When CaAg (Cmcm) is calculated with r²SCAN, the centroid of the Ca-projected phonon DOS is 140 cm-1 and the centroid of the Ag-projected phonon DOS is 82 cm-1.
We ran LDA on PbSnTe2 (Pmmm, #47) (remark: doubtful: it includes the strain energy of another functional's geometry) and found that its energy relative to the Pmm2 ordering is -1.836 meV per atom.
We ran r2SCAN with the gap of HSE06, with independent particles on La3BiO6 (R-3, #148) and found that its highest principal refractive index n_max (532 nm) is 2.18.
We ran HSE on ReGa (P2_13, #198) and found that its calculated band gap is 0.0 eV.
When Sr2Pt6SbAs (Pmmn, #59) is calculated with r²SCAN, the electronic density of states N(EF) with SO coupling is 0.39 per eV per atom.
When lead(II) oxide (I4/m, #87) is calculated with r2SCAN+rVV10, the dE_g/dP is -138 meV/GPa, the calculated derivative of the band gap with respect to ln V is 2.77 eV, the calculated dE_g^dir/d ln V is 3.79 eV and the incompressibility K is 20.0 GPa. When PbO (massicot, Pbcm) is measured, the bulk modulus is 22.7 GPa (single crystal, isothermal, single-crystal XRD compression).
We ran r²SCAN on Cs3KLi2P2 (Pm, #6) (+2.25% shear strain between [001] and [010]) and found that its min. optical phonon freq. at Γ (imag. as negative) is 38.04 cm-1, its average ε∞ is 5.470 and its orientationally averaged refractive index in the long-wavelength limit is 2.339.
We ran r²SCAN on Ba2NiIrGa6 (R-3m) and found that its reflectance at a wavelength of 450 nm is 54 %, its reflectance at a wavelength of 550 nm is 54 %, its reflectance at a wavelength of 633 nm is 53 % and its reflectance at a wavelength of 650 nm is 52 %.
We ran HSE12s on RuPtPdCu (F-43m) (on the lattice of FePtPdCu) and found that its density of electronic states g(E) within roughly 0.2 eV on either side of the Fermi level is 0.460 states/eV per atom, its spin polarization near EF is -52.75 % and its largest atomic spin magnetic moment is 2.690 μ_B.
When Na vacancy in Na2UO2(P2O7) (Pna21) (site 4a at 0.03 0.02 0) is calculated with r2SCAN with HSE06 band edges (remark: further charges may be stable), the 300 K emission peak width (FWHM) for capture of a CBM electron by the 0 charge state is 0.75 eV.
When the As_Sn defect in IrSn (P-3m1, #164) (1 in 18) is calculated with optPBE-vdW, the density of electronic states g(E) within roughly 0.4 eV on either side of the Fermi level is 0.407 states/eV per atom.
We ran SOGGA11 on TaAl5 (Amm2) and found that its density of electronic states g(E) within roughly 0.2 eV on either side of the Fermi level is 0.380 states/eV per atom, its directionally averaged bare plasma frequency is 5.261 eV and its directionally averaged resistivity–mean free path product is 13.52 10⁻¹⁶ Ω m².